Computed values

Within r2SCAN with HSE06 band edges, the Be/AlGaSb2 (110) interface (remark: this method failed a lab check: a barrier's change between two contacts on one III–V crystal; this method failed a lab check: a barrier's change between two nitrides or other such compounds on Si or Ge) is found to have a Schottky barrier Φ_n of 0.23 eV and a Schottky barrier Φ_p of 0.62 eV.

a film of cubic Ni (111) on hexagonal GaN (0001)B, coincidence cell 2 was studied in r2SCAN+rVV10 with HSE06 band edges (remark: this method failed a lab check: a barrier's change between two metals on one substrate), where its Schottky barrier Φ_n equals 0.987 eV and its Schottky barrier Φ_p equals 2.21 eV. Measurements on Ni on GaN find a Schottky barrier for electrons of 0.86 eV (film, 5e+16 carriers per cm³, n-type, MBE, surface anodized in NaOH solution) and a Schottky barrier for holes of 2.4 eV (p-type, chemically cleaned, air-exposed, I-V).

the Gd3Si5/Si (110) interface, with interfacial In was studied in r2SCAN with HSE06 band edges (remark: this method failed a lab check: a barrier's change on adding atoms; 4f levels left out), where its Schottky barrier Φ_n equals 0.515 eV and its Schottky barrier Φ_p equals 0.604 eV.

Within r2SCAN with HSE06 band edges, Ta5Sb4 on AlGaAs2(110) (remark: this method failed its lab check) is found to have a Schottky barrier Φ_n of 1.13 eV and a Schottky barrier Φ_p of 0.61 eV.

Within r2SCAN with HSE06 band edges, Sb on Ga2AsP(110) (remark: this method failed a lab check: a barrier's change between two contacts on one III–V crystal; this method failed a lab check: a barrier's change between two nitrides or other such compounds on Si or Ge) is found to have a Schottky barrier Φ_n of 1.02 eV and a Schottky barrier Φ_p of 0.79 eV.

single-layer MoTe2 on a NbN (100) electrode was studied in r2SCAN+rVV10 with HSE06 band edges (remark: this method failed a lab check: a barrier's change between two contacts, against spectra), where its Schottky barrier Φ_n equals 0.266 eV and its Schottky barrier Φ_p equals 1.11 eV.

Within r2SCAN with HSE06 band edges, the Au/ZnO (0001) interface (remark: this method failed its lab check) is found to have a Schottky barrier Φ_n of 0.32 eV and a Schottky barrier Φ_p of 2.17 eV. Experimentally, Au on ZnO has a Schottky barrier for electrons of 0.66 eV (film, N-doped layer, Zn-polar, grown at 300 C, ideality factor 1.8, I-V).

Pm-3m NbRh3(110) on P31c Si3N4(10-10) was studied in r2SCAN+rVV10 with HSE06 band edges (remark: this method failed a lab check: a barrier's change between two metals on one substrate), where its Schottky barrier Φ_n equals 3.70 eV and its Schottky barrier Φ_p equals 2.44 eV.